DFT results

| formula | symmetry | theory | holes' deformation potential [eV] |
|---|---|---|---|
| monoclinic Ag2ZnIn2S5 | Cm | strained cells' levels (r2SCAN, without spin-orbit coupling) | 2.4 |